DFT results

compound; symmetry; functional; result
TaV2N3; R32; SCAN; unit cell volume (hexagonal axes, 18 atoms) 167.4 Å³
CdGa2PbO6; P-3m1; PBE+D3(BJ); "unit cell volume 126.8 Å³; number of formula units Z 1"
ordered In0.2Al0.8Sb0.8P0.2; Cm; r2SCAN-L; "unit cell volume 564.8 Å³; number of atoms in the cell 20"
Ba6Mg11F34; P-1; DFT-r2SCAN; unit cell volume (51 atoms) 671.2 Å³